Q: What does HSE06 give for Be on the Ga site neighboring Ca on the Ga site (Be_Ga–Ca_Ga) in β-Ga2O3 in C2/m?
A: The net spin moment at charge 0 is 0 μB, the net spin moment at charge -1 is 1 μB and the net spin moment at charge -2 is 0 μB.

Task: estimate the HSE06 result for C on the Si site neighboring Zr on the Si site (C_Si–Zr_Si) in quartz (SiO2) in P3221.
Answer: net spin moment at charge +1 1 μB, net spin moment at charge 0 0 μB and net spin moment at charge -1 1 μB

Q: What does HSE06 give for N on the O site neighboring Y on the Al site (N_O–Y_Al) in α-Al2O3 in R-3c?
A: The net spin moment at charge +1 is 0 μB, the net spin moment at charge 0 is 1 μB and the net spin moment at charge -1 is 0 μB.

Q: What does HSE06 give for substitutional In neighboring the F interstitial (In_Si–F_i) in diamond cubic Si?
A: The net spin moment at charge 0 is 0 μB.

Q: What does HSE06 give for Lu on the Hf site neighboring Si on the Hf site (Lu_Hf–Si_Hf) in m-HfO2?
A: The net spin moment at charge 0 is 1 μB and the net spin moment at charge -1 is 0 μB.

Q: What does HSE06 give for Sn on the Ga site neighboring a Zn monovacancy (Sn_Ga–V_Zn) in InGaZnO4 in P2/m (atomically ordered alloy)?
A: The net spin moment at charge -1 is 0 μB.

Q: What does HSE06 give for O on the N site neighboring a Ga monovacancy (O_N–V_Ga) in wurtzite GaN (remark: another spin is within 0.1 eV)?
A: The net spin moment at charge +1 is 1 μB and the net spin moment at charge 0 is 2 μB.

Task: estimate the HSE06 result for B on the Si site neighboring P on the Si site (B_Si–P_Si) in zircon-type HfSiO4.
Answer: net spin moment at charge +2 2 μB, net spin moment at charge +1 1 μB, net spin moment at charge 0 0 μB and net spin moment at charge -2 0 μB

Task: estimate the HSE06 result for In on the Sn site neighboring K on the Sn site (In_Sn–K_Sn) in α-SnO.
Answer: net spin moment at charge 0 0 μB and net spin moment at charge -2 0 μB